First-principles data

| formula | symmetry | theory | result |
|---|---|---|---|
| ordered Zn2Ta0.125Nb0.875N3 | Pm | r2SCANh | unit cell volume 601.0 Å³; number of atoms in the cell 48 |
| InV2SbO6 | P1 | PBE+U | unit cell volume (Z = 1) 122.9 Å³ |